Calculated properties

Within r2SCAN, cubic Laves phase LaRh$_{2}$ is found to have a unit cell volume of 448.1 Å³ and a number of atoms in the cell of 24.